Simulation summary

r²SCAN gives Ta12P7 in P-6, hexagonal an interband contribution to ε2 at 0.5 eV of 80, an interband contribution to ε2 at 0.75 eV of 58, an interband contribution to ε2 at 1 eV of 49, an interband contribution to ε2 at 1.25 eV of 53, an interband contribution to ε2 at 1.5 eV of 41 and an interband contribution to ε2 at 2 eV of 29.
r2SCAN+rVV10 gives BaGa2As in Cm, monoclinic an interband contribution to ε2 at 3 eV of 18 and an interband contribution to ε2 at 5 eV of 8.2.